Simulation summary

compound & symmetry & theory & electron drift mobility in the PV cell [cm²/(V s)] & μ$_{p}$ in the cell [cm²/(V s)] \\
\hline
ZnInAsSe & R3m & AMSET (on r²SCAN's bands) & 1577.7 & 193.6 \\